PBE0 gives PbBrF in P4/nmm a volume of the unit cell of 137.6 Å³, a number of atoms in the cell of 6 and a volume per atom of 22.93 Å³. HSE predicts that Li8Cs2Se3S2 in I4/mmm has a volume of the unit cell of 643.2 Å³ and a number of atoms in the cell of 30.